Calculated properties

According to r2SCAN+rVV10, Nd2Te5 (Cmcm) (remark: 4f moments left out) has a net moment of 0.00 μB/formula unit.

At the DFT (r2SCAN) level, Sc2BiS (Pnma) shows a net moment of 0.00 μB/formula unit.

At the DFT-PBE level, Cs₂Pd intermetallic (P6₃/mmc) shows a net moment of 0.00 μB/formula unit.

According to DFT (r2SCAN), potassium zinc plutonium oxide (K₄ZnPu₃O₁₂) (Im3̄m) has a net moment of 6.0 μB/formula unit.